Calculated properties

Crystal & Symmetry & Theory & Absorption of a small sphere in water (400 to 700 nm) [μm²/μm³] & Absorption of a small sphere in water (700 to 1350 nm) [μm²/μm³] \\
\hline
HfGa₃ & #139 & r2SCAN & 8.1 & 3.9 \\
MgNb₃Ru₄ & #139 & r2SCAN & 7.1 & 3.2 \\
ScMg₃Zr₃ & #176 & r2SCAN & 13 & 4.5 \\
Sr₃Au₉In₂ & #71 & r2SCAN & 28 & 4.1 \\
IrZn₆ & #225 & r2SCAN & 14 & 7.9 \\
Ca2Ru2Ga & Immm & r2SCAN & 15 & 5.2 \\
ZrVAl₆ & #123 & r2SCAN & 8.3 & 3.6 \\
PrOsPO & P4/nmm & r2SCAN & 13 & 4.5 \\
ZrCu₆Si₂ & #123 & r2SCAN & 17 & 4.6 \\
anti-ThCr2Si2-type Ho₂BiO₂ & - & r2SCAN & 28 & 2.4 \\
MgNi₆Si₄ & #187 & r2SCAN & 16 & 6.8 \\
Y₂Ni₃AgSn₄ & #115 & r2SCAN & 18 & 7.7 \\
ErRh₃Si₂ & #191 & r2SCAN & 21 & 3.8 \\
V5Ga4 & I4/mmm & r2SCAN & 9.2 & 3.1 \\
La₃Pt₄Sb₄ & #71 & r2SCAN & 15 & 5.6 \\
Y2Rh3Zn & P63/mmc & r2SCAN & 13 & 4.2 \\